First-principles data

Crystal  Space group  Case  Functional  Distance from iron to the furthest atom in its first coordination sphere [Å]  Relative volume variation [%]
C10H10Fe  No. 14  pressurized to 1 GPa  r2SCAN+D3(BJ)  2.034  -6.751